Crystal; Space group; Functional; Long-wavelength refractive index; ε∞; Index of refraction at 589 nm; Long-wavelength Δn; Double refraction for 589 nm light; Direct absorption onset at α = 1 μm⁻¹ [eV]
monoclinic C6H6CuIN2O; No. 14; r²SCAN+rVV10 shifted to the HSE06 gap; 1.88; 3.54; 1.96; 0.198; 0.240; 2.86
orthorhombic Cs2NaAlBi2; No. 72; r²SCAN+rVV10 shifted to the HSE06 gap; 2.94; 8.63; 3.61; 0.257; 0.434; 1.34